* RbSb [P212121]: HSEsol unit cell volume 667.4 Å³, number of formula units Z 8, volume per atom 41.71 Å³
* CsSnBr2I [Amm2]: PET-MAD-S 1.6 (machine-learned potential) unit cell volume 422.4 Å³, number of atoms in the cell 10, volume per atom 42.24 Å³
* anatase TiO2 [I41/amd]: GFN1-xTB (tight binding) unit cell volume (12 atoms) 122.1 Å³
* Nb₂HfSi₂C₅ [#160]: r2SCAN unit cell volume (hexagonal axes, Z = 3) 390.6 Å³
* Sr2AgF7 [I4/mcm]: r2SCAN unit cell volume 610.0 Å³, number of formula units Z 4, volume per atom 15.25 Å³
* AgLa₄SiN [#63]: r2SCAN unit cell volume 778.1 Å³, number of formula units Z 4
* AlZnHgSc [#216]: rSCAN unit cell volume 292.0 Å³, number of formula units Z 4
* Ti₆C₅ [#12]: MACE-MPA-0 (machine-learned potential) unit cell volume (22 atoms) 245.5 Å³